| formula | symmetry | theory | result |
|---|---|---|---|
| K4TeO5 | No. 79 | r²SCAN | unit cell volume (20 atoms) 357.2 Å³ |
| Al7Ru9 | No. 221 | r²SCAN | unit cell volume 214.2 Å³; number of formula units Z 1; volume per atom 13.39 Å³ |
| GaBaKO3 | No. 12 | PBEsol | unit cell volume 449.5 Å³; number of atoms in the cell 24 |
| NdLiTe5Se | No. 59 | vdW-DF3-opt2 | unit cell volume 468.6 Å³; number of formula units Z 2 |
| BiGaBa2O6 | No. 225 | B1WC | unit cell volume (Z = 4) 538.4 Å³ |
| orthorhombic lanthanum dititanate | No. 36 | r²SCAN | unit cell volume 558.1 Å³; number of formula units Z 4; volume per atom 12.69 Å³ |
| ScIn3O3 | P-3 | r²SCAN | unit cell volume 1161 Å³; number of atoms in the cell 70 |
| MoNbAs4 | No. 1 | LDA | unit cell volume 102.6 Å³; number of formula units Z 1 |
| Ta2O5 | Pmmn | GAM | unit cell volume (Z = 2) 199.1 Å³ |
| PbSn3Co8Mn4 | No. 221 | r2SCAN+rVV10 | unit cell volume (16 atoms) 211.9 Å³; volume per atom 13.24 Å³ |
| magnesium dicarbide | No. 12 | PBEsol | unit cell volume 142.6 Å³; number of formula units Z 4 |
| CsF5 | P63/mmc | r²SCAN | unit cell volume 235.6 Å³; number of formula units Z 2 |
| Mg3SrSiN4 | No. 88 | r2SCAN+D3 | unit cell volume 1771 Å³; number of formula units Z 16; volume per atom 12.30 Å³ |
| Ti3V3Al2C4 | P3m1 | PET-OMat-S (machine-learned potential) | unit cell volume (12 atoms) 142.9 Å³ |
| Zn3Se2 | No. 99 | PBEsol | unit cell volume 134.4 Å³; number of atoms in the cell 5; volume per atom 26.88 Å³ |
| In5As3S2O | No. 25 | PBEsol | unit cell volume (Z = 1) 304.1 Å³; volume per atom 27.64 Å³ |
| SnTiY2O7 | No. 74 | r²SCAN | unit cell volume (44 atoms) 538.1 Å³ |
| ditin trioxide | No. 12 | LDA | unit cell volume (Z = 4) 294.0 Å³ |
| As4S4·2H2O | C2 | r2SCAN+D4 | unit cell volume (28 atoms) 553.3 Å³ |
| AlGaPSb | No. 25 | B3LYP | unit cell volume 101.8 Å³; number of formula units Z 1 |
| C19H15O2P | No. 2 | r2SCAN+rVV10 | unit cell volume 726.7 Å³; number of atoms in the cell 74 |
| Pt2AgAu | P4mm | r²SCAN | unit cell volume (Z = 1) 64.96 Å³ |
| cubic BaCl2 | Fm-3m | PBEsol | unit cell volume (12 atoms) 380.2 Å³; volume per atom 31.68 Å³ |
| HgTl2SiTe4 | No. 121 | r2SCAN+rVV10 | unit cell volume (Z = 2) 502.9 Å³ |
| CrSi2-type tantalum digermanide | - | r²SCAN | unit cell volume (Z = 3) 144.3 Å³; volume per atom 16.03 Å³ |
| Co2Sn3 | P-3m1 | LDA | unit cell volume (Z = 1) 84.38 Å³ |
| α-germanium(II) telluride | No. 160 | vdW-DF3-opt2 | unit cell volume (hexagonal axes) 164.3 Å³; number of formula units Z 3 |
| NiSr4S6 | No. 167 | PBEsol | unit cell volume (hexagonal axes, 66 atoms) 1506 Å³ |
| PtMo2C | No. 164 | r²SCAN | unit cell volume 51.79 Å³; number of atoms in the cell 4; volume per atom 12.95 Å³ |
| Y3MgN | Pm-3m | r²SCAN | unit cell volume 116.1 Å³; number of formula units Z 1 |
| ReBa2AgO6 | No. 225 | PBE | unit cell volume 618.8 Å³; number of formula units Z 4; volume per atom 15.47 Å³ |
| Hg2Cd6Se5Te3 | No. 156 | r2SCAN0 | unit cell volume (16 atoms) 493.5 Å³ |